crystal & symmetry & system & functional & remark & result \\
\hline
Y2GeTaN5 & Cmc21, No. 36 & - & r²SCAN+SOC & The undoped crystal's own electrons and holes change the coefficient by 10 μV/K or more up to 10¹⁸ per cm³ at 600 K and up to 10¹⁹ at 900 K, and the second set's often at heavier doping and lower temperature too. Those values, of which some even have their sign reversed, hang on the gap, and on giving electrons and holes the same relaxation time. r2SCAN usually makes a gap too narrow. HSE06 gives these bands a gap of 1.14 eV & undoped thermopower at 300 K with ∇T along a -722 μV K⁻¹; undoped thermopower at 600 K with ∇T along a -425 μV K⁻¹; undoped thermopower at 900 K with ∇T along a -329 μV K⁻¹ \\
CaMgInGa & F-43m, No. 216 & - & r2SCAN meta-GGA & - & intensity reflection coefficient at 450 nm 48 %; intensity reflection coefficient at 550 nm 79 %; intensity reflection coefficient at 633 nm 84 %; intensity reflection coefficient at 650 nm 85 % \\
Sr6Al7O16F & I-42d, No. 122 & vacancy on the O sublattice (V_{O}), at (0.07, 0.19, 0.31) on a 16e lattice site & r²SCAN with HSE06 band edges & further charges may be stable & zero-phonon line for hole capture in charge state 0 4.08 eV; E_rel (h⁺ capture at q = 0) 1.97 eV; emission peak energy for radiative hole capture in charge state 0 2.11 eV; free-to-bound emission linewidth at 300 K (hole capture in charge state 0) 0.82 eV \\
silver aluminium diselenide & R-3m, No. 166 & - & r2SCAN meta-GGA & - & electron density-of-states effective mass 0.20 mₑ; conduction band effective density of states N_c at 300 K 2.3e+18 cm^-3; spacing of the two lowest CBs 2.98 eV; hole mass 0.56 mₑ; m_dh* 2.4 mₑ; valence band effective density of states N_v at 300 K 9.5e+19 cm^-3 \\
CoRh5Ga6 & Immm & - & r2SCAN meta-GGA & - & principal component of the electric field gradient at the cobalt site -0.95 ×10²¹ V/m²; asymmetry parameter η of the Co EFG tensor 0.60; magnitude of the Co quadrupole coupling constant 9.66 MHz; Co NQR frequency ν_NQR (highest line) 1.99 MHz \\
AgBiMo2O8 & I-4m2, No. 119 & - & r²SCAN+SOC & - & Seebeck coefficient at zero doping and 900 K with 1/τ(E) ∝ DOS(E) -974 μV K⁻¹ \\
Li3InV2O8 & R3, No. 146 & neutral vacancy on the O sublattice (v_{O}), O-rich chemical potentials & r2SCAN meta-GGA & - & ΔE_f 3.84 eV \\
MgHg3S4 & R3m, No. 160 & - & evGW0@r²SCAN & - & computed band-gap energy 0.86 eV \\